{"compound": "Pd7Hg", "space_group": "Fm-3m", "method": "GFN1-xTB (tight binding)", "v_L (polycrystal) [km s⁻¹]": 3.444, "v_t (polycrystal) [km s⁻¹]": 1.204, "θ_D from the mean sound velocity [K]": 162.5}